Computed values

CsCoScF₆ (C2/m, monoclinic) | r²SCAN+U shifted to the HSE06 gap | energy at which direct absorption first reaches 1 per micrometre 6.00 eV | theoretical energy difference ΔE (absorption onset minus band gap) 0.90 eV | energy at which direct absorption first reaches 10 per micrometre 7.32 eV | direct absorption coefficient at 589 nm 0.00 per μm | maximum theoretical PV efficiency for a 0.5-micrometer-thick absorber (direct absorption only) 0.0 %